Crystal & Space group & Functional & Unit cell volume (20 atoms) [Å³] \\
\hline
Sc4BN5 & C2/m & DFT-PBE & 212.1 \\